Computed values

trigonal ordered CuSn0.5Si0.5S2 in No. 152, gap: HSE06, wavelength: 589, thickness: 500 by r2SCAN with independent particles and HSE06's gap, where absorption reaches 1 per μm (remark: by direct transitions alone, 0.44 eV above the indirect gap) -> absorption onset (α = 1 μm⁻¹) 2.72 eV
chalcopyrite AgAlTe2 by r2SCAN+rVV10 with independent particles and HSE06's gap, where absorption reaches 1 per μm -> absorption onset (α = 1 μm⁻¹) 2.30 eV
tetragonal CuAl2AsSe2 in No. 119 by r2SCAN with independent particles and HSE06's gap, where absorption reaches 1 per μm -> absorption onset (α = 1 μm⁻¹) 1.95 eV